First-principles data

Task: estimate the a search for surface states (r²SCAN+rVV10) result for BaMgSbF (space group P4/nmm).
Answer: surface band gap (semilocal DFT) 1.27 eV